r2SCAN+U predicts that FeAl2O4 (space group I41/amd) has a lowest Γ-point optical vibrational wavenumber of 176 cm-1.